Simulation summary

ZrSn2Te6 [R-3]; rVV10 (remark: doubtful: it relaxed to a cell whose proportions differ from the given one's by over 8%); cell volume (hexagonal axes, 27 atoms) 894.6 Å³
ZrN [P6_3/mmc]; GGA-PBE; unit-cell volume (4 atoms) 48.49 Å³; volume per atom 12.12 Å³